Calculated properties

Formula, Symmetry, Method, Result
SrAuSn, P6_3/mmc, r²SCAN+rVV10, unit cell volume 165.7 Å³; number of formula units Z 2
La3AsS6, Cmc2_1, r²SCAN, unit cell volume 1102 Å³; number of atoms in the cell 40
Sr2Pd3PtSn4, P-4m2, r²SCAN, unit cell volume (10 atoms) 232.3 Å³; volume per atom 23.23 Å³
Mo2CGe, P-6m2, PBEsol, unit cell volume (4 atoms) 50.78 Å³
orthorhombic calcium zirconium trioxide, Pnma, r²SCAN, unit cell volume 259.1 Å³; number of formula units Z 4
TiSO5, Pnma, CHGNet 0.3.0 (machine-learned potential), unit cell volume 394.2 Å³; number of atoms in the cell 28
CsNH2, P2_1/m, r²SCAN+D3, unit cell volume 138.3 Å³; number of formula units Z 2; volume per atom 17.29 Å³
YBS3, C2/m, optB88-vdW, unit cell volume 362.2 Å³; number of atoms in the cell 20
LaCrSe3, Pnma, r²SCAN, unit cell volume 456.2 Å³; number of atoms in the cell 20
A15 Nb3Ir, -, MS2, unit cell volume 134.6 Å³; number of formula units Z 2
NaCl-type potassium hydride, -, PBEsol, unit cell volume (Z = 4) 173.3 Å³
L12 VCo3, -, MEAM (force field), unit cell volume (4 atoms) 44.78 Å³
Na4AgI5, R-3m, PET-OMat-S (machine-learned potential), unit cell volume (hexagonal axes) 1009 Å³; number of formula units Z 3
GdNiGa5, P4/mmm, r²SCAN, unit cell volume 121.5 Å³; number of atoms in the cell 7
In2NpBr6, P2_1/c, r²SCAN+rVV10, unit cell volume (18 atoms) 611.5 Å³
Zr5Ge2Te4, R-3m, r²SCAN+D4, unit cell volume (hexagonal axes) 810.8 Å³; number of atoms in the cell 33; volume per atom 24.57 Å³